ScZr₇ (space group Immm, no. 71) | DFT (r2SCAN) | cell volume 376.0 Å³ | number of formula units Z 2
NbWN₂Br₂ (space group P-6m2, no. 187) | DFT (PBEsol) | cell volume V 90.88 Å³ | number of atoms in the cell 6
pyrite-type MgSe₂ | PET-OMAD-S (machine-learned potential) | unit cell volume 264.7 Å³ | number of formula units Z 4 | volume per atom 22.06 Å³
TlScF₆ (space group R-3, no. 148) | DFT (PBEsol) (remark: doubtful: two programs disagree under PBEsol) | volume of the unit cell (hexagonal axes, Z = 3) 392.7 Å³